Be₂ZnTe₃ [Cc] was studied in HSE06 with spin-orbit coupling, on the junction's k-mesh, where its theoretical SOC-included band gap of the junction's host crystal equals 2.39 eV.